Compound  Space group  Method  Average LO phonon energy [meV]
zinc(II) selenide (ZnSe)  R3m, No. 160  DFT-r2SCAN  31
MgZnO2  P3m1  DFT-r2SCAN  72
ZnBeTe2  P-4m2  r2SCAN+rVV10 and r2SCAN  34
BaLaZnNbO₆  P1, No. 1  DFT-r2SCAN  65